| crystal | space group | functional | remark | result |
|---|---|---|---|---|
| CdSnSbAs | I2$_1$2$_1$2$_1$ | HSE06 + spin-orbit coupling | - | intrinsic Seebeck coefficient at room temperature -71 μV K⁻¹; intrinsic Seebeck coefficient at 600 K -63 μV K⁻¹; intrinsic Seebeck coefficient at 900 K -63 μV K⁻¹ |
| PrAsS | Pnma | HSE06 | - | intrinsic Seebeck coefficient at 600 K -32 μV K⁻¹; intrinsic Seebeck coefficient at 900 K -38 μV K⁻¹ |
| Zr$_2$Ni$_2$GaSb | I$\bar{4}$2d | r2SCAN + spin-orbit coupling | The undoped crystal's own electrons and holes change the coefficient by 10 μV/K or more up to 10¹⁸ per cm³ at 600 K and up to 10²⁰ at 900 K, and the second set's often at heavier doping and lower temperature too. Those values, of which some even have their sign reversed, hang on the gap, and on giving electrons and holes the same relaxation time. HSE06 gives these bands a gap of 0.71 eV | thermoelectric power of the undoped crystal parallel to the a axis at 600 K -253 μV K⁻¹; thermoelectric power of the undoped crystal parallel to the a axis at 900 K -232 μV K⁻¹; intrinsic Seebeck coefficient along the c axis at 600 K -422 μV K⁻¹; intrinsic Seebeck coefficient along the c axis at 900 K -343 μV K⁻¹ |